{"formula": "face-centered cubic Pd(100) contact on orthorhombic Bi2MoO6(100)", "xc": "r2SCAN+rVV10 with HSE06 band edges", "remark": "this method failed a lab check: a barrier's change between two metals on one substrate", "electron barrier [eV]": 0.591, "hole barrier [eV]": 2.45}
{"formula": "tetragonal Ti5Si4(001) contact on NaCl-type NaI(100)", "xc": "r2SCAN+rVV10 with HSE06 band edges", "remark": "this method failed a lab check: a barrier's change between two metals on one substrate", "electron barrier [eV]": 1.33, "hole barrier [eV]": 3.14}